DFT results

We ran r2SCAN on MnRuRhGe (F-43m) (remark: metallic, and in good metals electrons carry most of the heat) and found that its bulk/shear modulus ratio is 2.13, its longitudinal sound velocity vL is 5.94 km s⁻¹, its transverse sound velocity is 3.19 km s⁻¹, its average sound velocity is 3.56 km s⁻¹, its Debye temperature TD is 445 K and its minimum lattice thermal conductivity κ_min is 1.2 W/mK.

We ran r2SCAN+rVV10 on tetragonal La1 Sb1 Te1 (P4/nmm) and found that its theoretical density is 6.90 g cm⁻³, its energy relative to competing phases is 6 meV per atom, its cohesive energy Ec is 4.64 eV atom⁻¹ and its total DOS at the Fermi energy is 0.22 per eV per atom.

When Hg3Po2Br2 (I213) is calculated with r2SCAN+rVV10, the E_above_hull is 0.0 meV per atom, the cohesive energy Ec is 1.79 eV atom⁻¹, the theoretical density is 8.67 g cm⁻³ and the spin-orbit-corrected formation energy per atom is -0.314 eV atom⁻¹.

When Pt9In2Ga (P4/mmm) is calculated with r2SCAN, the number of electrons in occupied 5d states per Pt atom is 9.0, the normalized first moment of the occupied Pt 5d projected density of states about EF is -3.22 eV, the number of electrons in occupied 5s states per In atom is 1.2, the normalized first moment of the occupied In 5s projected density of states about EF is -6.35 eV, the number of electrons in occupied 5p states per In atom is 2.0 and the normalized first moment of the occupied In 5p projected density of states about EF is -4.73 eV.